DFT results

r²SCAN gives ScZn2 [P63/mmc] a unit cell volume of 198.2 Å³ and a number of formula units Z of 4.
HSE12s+SOC gives B2V [R-3m] a unit cell volume (hexagonal axes, Z = 6) of 145.1 Å³.
LDA predicts that La4Mg3Ga [R-3m] has a unit cell volume (hexagonal axes) of 659.0 Å³ and a number of atoms in the cell of 24.
r2SCAN+rVV10 predicts that vacancy-ordered double perovskite Br6Cs2Sn [Fm-3m] has a unit cell volume of 1256 Å³, a number of atoms in the cell of 36 and a volume per atom of 34.90 Å³.
r²SCAN predicts that HfSbZr [Pnma] has a unit-cell volume of 267.4 Å³ and a number of formula units Z of 4.
PBEsol predicts that double perovskite O6SbScSr2 [P21/c] has a unit cell volume of 258.4 Å³ and a number of atoms in the cell of 20.
AM05 gives B11 ZrAg [P4/nmm] a unit-cell volume (Z = 2) of 77.41 Å³ and a volume per atom of 19.35 Å³.
r²SCAN predicts that O2Si [Imma] has a unit cell volume (Z = 32) of 1907 Å³ and a volume per atom of 19.86 Å³.
r²SCAN gives Al3As4In3P2 [P3m1] a conventional cell volume of 296.2 Å³ and a number of formula units Z of 1.
r²SCAN predicts that NiPd5In2Sn4 [Immm] has a unit cell volume (Z = 2) of 476.8 Å³.
r²SCAN gives CuHf2N4Sc [P63/mmc] a cell volume V of 199.8 Å³ and a number of atoms in the cell of 16.
r2SCAN+D4 gives CdHgO7Zn5 [R3m] a volume of the unit cell (hexagonal axes) of 542.7 Å³ and a number of formula units Z of 3.
r2SCAN+rVV10 gives BiLi2Pt [F-43m] a unit cell volume (Z = 4) of 271.4 Å³ and a volume per atom of 16.96 Å³.
PBEsol predicts that In3Pt4Tl [Fmmm] has a cell volume V (32 atoms) of 569.8 Å³.
r2SCAN+D4 predicts that InCu3O2 [Cmme] has a unit cell volume of 357.6 Å³, a number of formula units Z of 4 and a volume per atom of 14.90 Å³.
r²SCAN gives CaNi2Ti [P4/mmm] a unit cell volume (4 atoms) of 65.06 Å³.
LDA predicts that Nb6PdSn [Pm-3] has a volume of the conventional unit cell (8 atoms) of 137.0 Å³ and a volume per atom of 17.13 Å³.
PBE gives LuNiO3 [Pnma] a unit cell volume of 210.0 Å³ and a number of formula units Z of 4.
PBEsol predicts that NiPdSeTe [P3m1] has a cell volume V (4 atoms) of 73.18 Å³ and a volume per atom of 18.30 Å³.
r²SCAN predicts that Ga3PSb2 [Imm2] has a cell volume V (Z = 2) of 308.1 Å³.
PBEsol gives Cs2AgSbF6 [Fm-3m] a conventional cell volume of 780.6 Å³ and a number of atoms in the cell of 40.
r²SCAN gives Ge3Ru2Y3 [Cmcm] a unit-cell volume (Z = 4) of 642.6 Å³.
PBEsol predicts that Mg2O3Zn [P21/m] has a unit cell volume (12 atoms) of 113.6 Å³ and a volume per atom of 9.469 Å³.
Tersoff (force field) gives GeSi3 [Imm2] a volume of the unit cell of 330.3 Å³, a number of formula units Z of 4 and a volume per atom of 20.64 Å³.